Computed values

Crystal; Space group; Method; Resistivity times mean free path along worst axis [×10⁻¹⁶ Ω m²]
InAu₄Zr; Cmmm; DFT-r2SCAN; 33.1
Al₃Pd₂Sr; Cmcm; DFT-r2SCAN; 22.5
IrTa₂Hf₂; I4/mmm; DFT-r2SCAN; 21.3
CuNbSi₂; P4/nmm; DFT-r2SCAN; 48.2
AuNb₅Ta₆; Immm; DFT-r2SCAN; 12.7
Zn₅Ba₂Si₃; P4mm; DFT-r2SCAN; 59.1
Co₂CaGeC; Cmcm; DFT-r2SCAN; 18.1
Al₃Pd₄Ge; R3; DFT-r2SCAN; 19.2